Computed values

We ran r²SCAN on TlTaS3 (Pnma) and found that its volume of the unit cell (20 atoms) is 475.1 Å³ and its volume per atom is 23.75 Å³.

When Nb4Mo3Pt (Pmmm) is calculated with HSEsol, the volume of the unit cell (Z = 1) is 129.2 Å³.

We ran r²SCAN on Sr2In3Ga5 (P-4m2) and found that its volume of the unit cell is 241.5 Å³ and its number of formula units Z is 1.

We ran r2SCAN+rVV10 on Ba3SbI3 (I4132) and found that its volume of the unit cell (56 atoms) is 2737 Å³.

We ran DFT-LDA on SiGeS4 (P21) and found that its volume of the unit cell is 262.3 Å³ and its number of atoms in the cell is 12.

When palladosilicide (palladium silicide) is calculated with CHGNet 0.3.0 (machine-learned potential), the volume of the unit cell is 131.3 Å³ and the number of formula units Z is 3.

We ran r²SCAN on NaTcO(PO4) (C2/c) and found that its volume of the unit cell (32 atoms) is 369.3 Å³.

When RbMnTe2 (I-4m2) is calculated with GGA-PBE, the volume of the unit cell is 282.3 Å³ and the number of formula units Z is 2.

When Cs3TeI (Pnma) is calculated with GGA-PBE, the volume of the unit cell is 1264 Å³ and the number of formula units Z is 4.

We ran r²SCAN on LuYAg2 (Fm-3m) and found that its volume of the unit cell is 367.7 Å³ and its number of formula units Z is 4.

We ran GGA-PBEsol on CoAl4 (I4/m) and found that its volume of the unit cell is 138.9 Å³, its number of formula units Z is 2 and its volume per atom is 13.89 Å³.

We ran HSE06+D3 on SrPb3S4 (R-3m) and found that its volume of the unit cell (hexagonal axes, 24 atoms) is 615.8 Å³.

We ran r²SCAN on YZnAsO (P4/nmm) and found that its volume of the unit cell is 137.8 Å³, its number of atoms in the cell is 8 and its volume per atom is 17.22 Å³.

When C12H8N6 (P21/c) is calculated with r2SCAN+rVV10, the volume of the unit cell is 483.1 Å³ and the number of atoms in the cell is 52.

When Sc5Al3N8 (Pmmm) is calculated with r2SCAN0, the volume of the unit cell is 163.5 Å³ and the number of formula units Z is 1.

We ran r²SCAN on Ti2Os3Ge (P-3m1) and found that its volume of the unit cell (6 atoms) is 85.56 Å³.

We ran r²SCAN on V2TaNbC4 (P2/m) and found that its volume of the unit cell is 80.76 Å³ and its number of atoms in the cell is 8.

We ran MACE-MPA-0 (machine-learned potential) on Ba2ScNbO6 (Amm2) and found that its volume of the unit cell (20 atoms) is 294.2 Å³ and its volume per atom is 14.71 Å³.

We ran GGA-PBEsol on Sc2O (P63mc) and found that its volume of the unit cell is 91.25 Å³ and its number of formula units Z is 2.

We ran r²SCAN on SmGdCrNiSi4 (Pmmn) and found that its volume of the unit cell is 278.1 Å³, its number of atoms in the cell is 16 and its volume per atom is 17.38 Å³.

When SrPt2 (Fd-3m) is calculated with r²SCAN, the volume of the unit cell (24 atoms) is 478.3 Å³.

When NdGaO3 (neodymium gallate) (P63cm) is calculated with r²SCAN, the volume of the unit cell is 405.3 Å³, the number of formula units Z is 6 and the volume per atom is 13.51 Å³.

When Mg3ZnGa4 (Immm) is calculated with r²SCAN, the volume of the unit cell is 297.0 Å³ and the number of formula units Z is 2.

When Pb3ZnS2Se2 (R3m) is calculated with DFT-LDA, the volume of the unit cell (hexagonal axes) is 561.4 Å³ and the number of atoms in the cell is 24.